Ta3 W1 (Immm) was studied in DFT-r2SCAN, where its constant-volume heat capacity at 50 K equals 33.2 J/(mol K), its constant-volume heat capacity at 100 K equals 72.4 J/(mol K), its constant-volume heat capacity at 200 K equals 91.6 J/(mol K), its constant-volume heat capacity at 298 K equals 96.0 J/(mol K), its constant-volume heat capacity at 600 K equals 98.8 J/(mol K) and its constant-volume heat capacity at 1000 K equals 99.6 J/(mol K).